Ag6ZnSn (Amm2) by DFT (r2SCAN) → imaginary dielectric function ε$_{2}$ (interband only) at 3 eV 5.3, imaginary dielectric function ε$_{2}$ (interband only) at 5 eV 3.4
MgPd4Zn2Sn (P4/mmm) by DFT (r2SCAN) → imaginary dielectric function ε$_{2}$ (interband only) at 3 eV 8.1, imaginary dielectric function ε$_{2}$ (interband only) at 5 eV 7.1
Y$_{2}$RhIrAl$_{4}$ (Amm2, #38) by DFT (r2SCAN) → imaginary dielectric function ε$_{2}$ (interband only) at 3 eV 13, imaginary dielectric function ε$_{2}$ (interband only) at 5 eV 7.9
YHfCo$_{2}$ (P4/mmm, #123) by DFT (r2SCAN) → imaginary dielectric function ε$_{2}$ (interband only) at 0.5 eV 32, imaginary dielectric function ε$_{2}$ (interband only) at 0.75 eV 10, imaginary dielectric function ε$_{2}$ (interband only) at 1 eV 6.5, imaginary dielectric function ε$_{2}$ (interband only) at 1.25 eV 7.3, imaginary dielectric function ε$_{2}$ (interband only) at 1.5 eV 12, imaginary dielectric function ε$_{2}$ (interband only) at 2 eV 17
RuCuZnGa (F-43m) by DFT (r2SCAN) → imaginary dielectric function ε$_{2}$ (interband only) at 0.5 eV 26, imaginary dielectric function ε$_{2}$ (interband only) at 0.75 eV 28, imaginary dielectric function ε$_{2}$ (interband only) at 1 eV 21, imaginary dielectric function ε$_{2}$ (interband only) at 1.25 eV 17, imaginary dielectric function ε$_{2}$ (interband only) at 1.5 eV 17, imaginary dielectric function ε$_{2}$ (interband only) at 2 eV 12
Zr$_{3}$C$_{2}$As (P6$_{3}$/mmc, #194) by DFT (r2SCAN) → imaginary dielectric function ε$_{2}$ (interband only) at 0.5 eV 16, imaginary dielectric function ε$_{2}$ (interband only) at 0.75 eV 9.7, imaginary dielectric function ε$_{2}$ (interband only) at 1 eV 11, imaginary dielectric function ε$_{2}$ (interband only) at 1.25 eV 13, imaginary dielectric function ε$_{2}$ (interband only) at 1.5 eV 17, imaginary dielectric function ε$_{2}$ (interband only) at 2 eV 27
Po (Pm-3m) by r²SCAN+rVV10 → imaginary dielectric function ε$_{2}$ (interband only) at 3 eV 0.04, imaginary dielectric function ε$_{2}$ (interband only) at 5 eV 0.04
LaGa$_{2}$Bi (P4/mmm, #123) by r²SCAN+rVV10 → imaginary dielectric function ε$_{2}$ (interband only) at 0.5 eV 130, imaginary dielectric function ε$_{2}$ (interband only) at 0.75 eV 85, imaginary dielectric function ε$_{2}$ (interband only) at 1 eV 54, imaginary dielectric function ε$_{2}$ (interband only) at 1.25 eV 41, imaginary dielectric function ε$_{2}$ (interband only) at 1.5 eV 34, imaginary dielectric function ε$_{2}$ (interband only) at 2 eV 20
Ca$_{6}$AuIn$_{5}$ (Cmmm, #65) by DFT (r2SCAN) → imaginary dielectric function ε$_{2}$ (interband only) at 3 eV 8.0, imaginary dielectric function ε$_{2}$ (interband only) at 5 eV 4.2
CrB2 (P63/mmc) by DFT (r2SCAN) → imaginary dielectric function ε$_{2}$ (interband only) at 0.5 eV 34, imaginary dielectric function ε$_{2}$ (interband only) at 0.75 eV 53, imaginary dielectric function ε$_{2}$ (interband only) at 1 eV 23, imaginary dielectric function ε$_{2}$ (interband only) at 1.25 eV 30, imaginary dielectric function ε$_{2}$ (interband only) at 1.5 eV 28, imaginary dielectric function ε$_{2}$ (interband only) at 2 eV 14
Zr2NbIr (P4/mmm) by DFT (r2SCAN) → imaginary dielectric function ε$_{2}$ (interband only) at 3 eV 16, imaginary dielectric function ε$_{2}$ (interband only) at 5 eV 12
ZnAl$_{5}$ (Amm2, #38) by DFT (r2SCAN) → imaginary dielectric function ε$_{2}$ (interband only) at 3 eV 4.0, imaginary dielectric function ε$_{2}$ (interband only) at 5 eV 0.98
LaYAl$_{2}$ (Fm-3m, #225) by DFT (r2SCAN) → imaginary dielectric function ε$_{2}$ (interband only) at 3 eV 14, imaginary dielectric function ε$_{2}$ (interband only) at 5 eV 2.9
CsAu$_{3}$Ga$_{2}$ (Pnma, #62) by DFT (r2SCAN) → imaginary dielectric function ε$_{2}$ (interband only) at 3 eV 9.5, imaginary dielectric function ε$_{2}$ (interband only) at 5 eV 4.5
La$_{4}$PS$_{3}$ (Pm-3m, #221) by r²SCAN+rVV10 → imaginary dielectric function ε$_{2}$ (interband only) at 0.5 eV 9.3, imaginary dielectric function ε$_{2}$ (interband only) at 0.75 eV 2.1, imaginary dielectric function ε$_{2}$ (interband only) at 1 eV 1.3, imaginary dielectric function ε$_{2}$ (interband only) at 1.25 eV 1.2, imaginary dielectric function ε$_{2}$ (interband only) at 1.5 eV 0.99, imaginary dielectric function ε$_{2}$ (interband only) at 2 eV 1.6
Sc$_{5}$Pd$_{2}$Ga$_{5}$ (Immm, #71) by DFT (r2SCAN) → imaginary dielectric function ε$_{2}$ (interband only) at 3 eV 11, imaginary dielectric function ε$_{2}$ (interband only) at 5 eV 10
Sr$_{2}$Zn$_{3}$AlSi$_{4}$ (P-4m2, #115) by DFT (r2SCAN) → imaginary dielectric function ε$_{2}$ (interband only) at 0.5 eV 12, imaginary dielectric function ε$_{2}$ (interband only) at 0.75 eV 16, imaginary dielectric function ε$_{2}$ (interband only) at 1 eV 18, imaginary dielectric function ε$_{2}$ (interband only) at 1.25 eV 14, imaginary dielectric function ε$_{2}$ (interband only) at 1.5 eV 14, imaginary dielectric function ε$_{2}$ (interband only) at 2 eV 15
CoNi2InB (P4/mmm) by DFT (r2SCAN) → imaginary dielectric function ε$_{2}$ (interband only) at 0.5 eV 43, imaginary dielectric function ε$_{2}$ (interband only) at 0.75 eV 49, imaginary dielectric function ε$_{2}$ (interband only) at 1 eV 42, imaginary dielectric function ε$_{2}$ (interband only) at 1.25 eV 31, imaginary dielectric function ε$_{2}$ (interband only) at 1.5 eV 17, imaginary dielectric function ε$_{2}$ (interband only) at 2 eV 14
Rh6USi4 (P-6m2) by DFT (r2SCAN) → imaginary dielectric function ε$_{2}$ (interband only) at 0.5 eV 38, imaginary dielectric function ε$_{2}$ (interband only) at 0.75 eV 33, imaginary dielectric function ε$_{2}$ (interband only) at 1 eV 33, imaginary dielectric function ε$_{2}$ (interband only) at 1.25 eV 26, imaginary dielectric function ε$_{2}$ (interband only) at 1.5 eV 25, imaginary dielectric function ε$_{2}$ (interband only) at 2 eV 25
VRuBi (P4/nmm, #129) by r²SCAN+rVV10 → imaginary dielectric function ε$_{2}$ (interband only) at 0.5 eV 31, imaginary dielectric function ε$_{2}$ (interband only) at 0.75 eV 50, imaginary dielectric function ε$_{2}$ (interband only) at 1 eV 42, imaginary dielectric function ε$_{2}$ (interband only) at 1.25 eV 45, imaginary dielectric function ε$_{2}$ (interband only) at 1.5 eV 39, imaginary dielectric function ε$_{2}$ (interband only) at 2 eV 28
BiInS2 (P2) by r²SCAN+rVV10 → imaginary dielectric function ε$_{2}$ (interband only) at 3 eV 9.5, imaginary dielectric function ε$_{2}$ (interband only) at 5 eV 7.6
Zr$_{6}$ON$_{2}$ (Pnnm, #58) by DFT (r2SCAN) → imaginary dielectric function ε$_{2}$ (interband only) at 0.5 eV 50, imaginary dielectric function ε$_{2}$ (interband only) at 0.75 eV 30, imaginary dielectric function ε$_{2}$ (interband only) at 1 eV 28, imaginary dielectric function ε$_{2}$ (interband only) at 1.25 eV 21, imaginary dielectric function ε$_{2}$ (interband only) at 1.5 eV 20, imaginary dielectric function ε$_{2}$ (interband only) at 2 eV 15
LaMg$_{7}$Ni$_{5}$ (Imm2, #44) by DFT (r2SCAN) → imaginary dielectric function ε$_{2}$ (interband only) at 0.5 eV 110, imaginary dielectric function ε$_{2}$ (interband only) at 0.75 eV 58, imaginary dielectric function ε$_{2}$ (interband only) at 1 eV 39, imaginary dielectric function ε$_{2}$ (interband only) at 1.25 eV 30, imaginary dielectric function ε$_{2}$ (interband only) at 1.5 eV 23, imaginary dielectric function ε$_{2}$ (interband only) at 2 eV 16
Sc$_{2}$PtAu (Fm-3m, #225) by DFT (r2SCAN) → imaginary dielectric function ε$_{2}$ (interband only) at 0.5 eV 43, imaginary dielectric function ε$_{2}$ (interband only) at 0.75 eV 14, imaginary dielectric function ε$_{2}$ (interband only) at 1 eV 8.3, imaginary dielectric function ε$_{2}$ (interband only) at 1.25 eV 5.5, imaginary dielectric function ε$_{2}$ (interband only) at 1.5 eV 5.5, imaginary dielectric function ε$_{2}$ (interband only) at 2 eV 4.4
MgZr$_{6}$In (P4/mmm, #123) by DFT (r2SCAN) → imaginary dielectric function ε$_{2}$ (interband only) at 3 eV 17, imaginary dielectric function ε$_{2}$ (interband only) at 5 eV 5.6
LaPdZn$_{3}$ (Cmcm, #63) by DFT (r2SCAN) → imaginary dielectric function ε$_{2}$ (interband only) at 0.5 eV 83, imaginary dielectric function ε$_{2}$ (interband only) at 0.75 eV 73, imaginary dielectric function ε$_{2}$ (interband only) at 1 eV 59, imaginary dielectric function ε$_{2}$ (interband only) at 1.25 eV 38, imaginary dielectric function ε$_{2}$ (interband only) at 1.5 eV 27, imaginary dielectric function ε$_{2}$ (interband only) at 2 eV 19
La$_{3}$Ni$_{4}$Sn$_{4}$ (Immm, #71) by DFT (r2SCAN) → imaginary dielectric function ε$_{2}$ (interband only) at 3 eV 9.6, imaginary dielectric function ε$_{2}$ (interband only) at 5 eV 8.5
PtSn2 (P21/c) by DFT (r2SCAN) → imaginary dielectric function ε$_{2}$ (interband only) at 0.5 eV 67, imaginary dielectric function ε$_{2}$ (interband only) at 0.75 eV 42, imaginary dielectric function ε$_{2}$ (interband only) at 1 eV 33, imaginary dielectric function ε$_{2}$ (interband only) at 1.25 eV 25, imaginary dielectric function ε$_{2}$ (interband only) at 1.5 eV 18, imaginary dielectric function ε$_{2}$ (interband only) at 2 eV 16
SrRhZnIn (R3m, #160) by DFT (r2SCAN) → imaginary dielectric function ε$_{2}$ (interband only) at 3 eV 4.7, imaginary dielectric function ε$_{2}$ (interband only) at 5 eV 4.0
Sc3TiPt4 (I4/mmm) by DFT (r2SCAN) → imaginary dielectric function ε$_{2}$ (interband only) at 0.5 eV 87, imaginary dielectric function ε$_{2}$ (interband only) at 0.75 eV 29, imaginary dielectric function ε$_{2}$ (interband only) at 1 eV 22, imaginary dielectric function ε$_{2}$ (interband only) at 1.25 eV 17, imaginary dielectric function ε$_{2}$ (interband only) at 1.5 eV 13, imaginary dielectric function ε$_{2}$ (interband only) at 2 eV 7.3
CaYPt (C2/m) by DFT (r2SCAN) → imaginary dielectric function ε$_{2}$ (interband only) at 3 eV 6.8, imaginary dielectric function ε$_{2}$ (interband only) at 5 eV 5.6